Computed values

Crystal & Space group & Theory & Principal component of the electric field gradient at the strontium site [×10²¹ V/m²] & Sr-site field-gradient asymmetry parameter & Unsigned quadrupole coupling constant (QCC) of Sr [MHz] & Highest Sr NQR frequency [MHz] & Principal component of the electric field gradient at the manganese site [×10²¹ V/m²] & Mn-site field-gradient asymmetry parameter \\
\hline
SrMn(SO4)2 & R-3 & r2SCAN+U & 0.55 & 0.00 & 4.05 & 0.674 & -1.19 & 0.00 \\